Simulation summary

ScNdTe<sub>6</sub> (Pmmn)
functional: r2SCAN+rVV10
energy width of the hyperbolic regime: 1.65 eV
CIELAB chroma C*<sub>ab</sub>: 6
color coordinate L*: 73
color coordinate a*: 5
b* (yellowness/blueness): 4
minimum principal-axis plasma energy ħω_p,min: 0.50 eV

SnTi<sub>2</sub>Hf (Cmcm)
functional: r2SCAN meta-GGA
energy width of the hyperbolic regime: 0.00 eV
CIELAB chroma C*<sub>ab</sub>: 4
color coordinate L*: 76.5
color coordinate a*: 0.00
b* (yellowness/blueness): 4
minimum principal-axis plasma energy ħω_p,min: 1.22 eV